Calculated properties

K2NaInSb2 [Cmce]
functional: r2SCAN+rVV10
volume of the unit cell: 1597 Å³
number of formula units Z: 8

Hf4TaC5 [R-3m]
functional: PBEsol
volume of the unit cell (hexagonal axes): 357.9 Å³
number of atoms in the cell: 30

ScB [I41/amd]
functional: r2SCAN
volume of the unit cell (Z = 8): 234.9 Å³
volume per atom: 14.68 Å³

rhombohedral Cd₃BaLiP₃ [No. 160]
functional: r2SCAN+rVV10
volume of the unit cell (hexagonal axes): 549.8 Å³
number of atoms in the cell: 24
volume per atom: 22.91 Å³